GGA-PBEsol run on orthorhombic Co2MnNi4Pd [Pmm2] finished: volume of the conventional unit cell = 88.67 Å³, number of atoms in the cell = 8, volume per atom = 11.08 Å³
r²SCAN run on rhombohedral silver bismuth selenide [R-3m] finished: volume of the conventional unit cell (hexagonal axes, 12 atoms) = 298.3 Å³
r²SCAN run on K4PBr [R-3m] finished: volume of the conventional unit cell (hexagonal axes) = 728.1 Å³, number of atoms in the cell = 18
PET-OMat-S (machine-learned potential) run on AgGaSTe [P3m1] finished: volume of the conventional unit cell = 87.94 Å³, number of formula units Z = 1
MACE-MPA-0 (machine-learned potential) run on monoclinic Li2NbO6Ta [C2/c] finished: volume of the conventional unit cell = 506.0 Å³, number of formula units Z = 4
r2SCAN+D3(BJ) run on monoclinic Nb2PdSe6 [C2/m] finished: volume of the conventional unit cell (18 atoms) = 393.0 Å³, volume per atom = 21.84 Å³
MACE-MPA-0 (machine-learned potential) run on monoclinic AgPd5 [C2/m] finished: volume of the conventional unit cell = 190.9 Å³, number of atoms in the cell = 12
PET-OMat-S+D3(BJ) (machine-learned potential) run on orthorhombic tetraarsenic triselenide (As4Se3) [Pnma] finished: volume of the conventional unit cell (28 atoms) = 751.2 Å³
optB86b-vdW run on orthorhombic Se4SnZr [Imm2] finished: volume of the conventional unit cell = 313.1 Å³, number of formula units Z = 2
MACE-MPA-0 (machine-learned potential) run on rhombohedral MgS2Se2Sn3 [R3m] finished: volume of the conventional unit cell (hexagonal axes) = 596.2 Å³, number of atoms in the cell = 24, volume per atom = 24.84 Å³
r²SCAN run on tetragonal FMn2P2Rb3 [I4/mmm] finished: volume of the conventional unit cell (Z = 2) = 402.9 Å³, volume per atom = 25.18 Å³
SevenNet-l3i5 (machine-learned potential) run on SbO2 [I41/amd] finished: volume of the conventional unit cell (12 atoms) = 189.0 Å³
r²SCAN run on NaCaLaRuO6 [Pc] finished: volume of the conventional unit cell (20 atoms) = 256.0 Å³
HSE run on trigonal FeHfS2 [P-31m] (remark: not the ground state) finished: volume of the conventional unit cell (Z = 3) = 199.3 Å³, volume per atom = 16.61 Å³
PET-OMAD-S (machine-learned potential) run on cubic copper tantalum selenide (Cu3TaSe4) [P-43m] finished: volume of the conventional unit cell (Z = 1) = 175.0 Å³, volume per atom = 21.88 Å³
r2SCAN+D3(BJ) run on Zr2GeAsTe2 [P-4m2] finished: volume of the conventional unit cell = 130.7 Å³, number of atoms in the cell = 6
PET-OMat-S (machine-learned potential) run on MnPtNi4 [Cmmm] finished: volume of the conventional unit cell (Z = 2) = 144.4 Å³
GGA-PBE run on rhombohedral CNVW [R3m] finished: volume of the conventional unit cell (hexagonal axes) = 118.6 Å³, number of atoms in the cell = 12
r²SCAN run on rhombohedral BaBrO3Sb [R-3] finished: volume of the conventional unit cell (hexagonal axes) = 775.8 Å³, number of atoms in the cell = 36
BLYP run on orthorhombic BrCdHgS [Cmmm] finished: volume of the conventional unit cell = 2654 Å³, number of atoms in the cell = 32
rev-vdW-DF2 run on trigonal C8Si5Sn3 [P3m1] finished: volume of the conventional unit cell = 209.1 Å³, number of formula units Z = 1, volume per atom = 13.07 Å³
LDA run on InAl2As2Sb [Imm2] finished: volume of the conventional unit cell (12 atoms) = 309.1 Å³
GGA-PBEsol run on tetragonal HgInMg [P4mm] finished: volume of the conventional unit cell = 133.6 Å³, number of atoms in the cell = 6
MS0 run on NaAlW2O8 [P-3m1] finished: volume of the conventional unit cell (12 atoms) = 168.9 Å³
HSE run on monoclinic BeCuGaSe3 [Cm] finished: volume of the conventional unit cell (Z = 2) = 244.1 Å³
SevenNet-0 (machine-learned potential) run on tetragonal CCuLa2Ru [P4/mmm] finished: volume of the conventional unit cell (5 atoms) = 109.3 Å³
r2SCAN+rVV10 run on Nb3SiTe6 [Pnma] finished: volume of the conventional unit cell (40 atoms) = 1046 Å³
r²SCAN run on orthorhombic FeSiTa [Pnma] finished: volume of the conventional unit cell = 163.6 Å³, number of atoms in the cell = 12, volume per atom = 13.63 Å³
r²SCAN run on rhombohedral In4Sn [R-3m] finished: volume of the conventional unit cell (hexagonal axes) = 402.3 Å³, number of atoms in the cell = 15, volume per atom = 26.82 Å³
r2SCAN+rVV10 run on orthorhombic BaSi3Zn [Pnma] finished: volume of the conventional unit cell (20 atoms) = 429.0 Å³, volume per atom = 21.45 Å³
LDA run on molybdenum (Mo) finished: volume of the conventional unit cell (2 atoms) = 30.23 Å³
r²SCAN run on monoclinic AlIrS5Sr2 [P2/c] finished: volume of the conventional unit cell = 866.2 Å³, number of formula units Z = 4, volume per atom = 24.06 Å³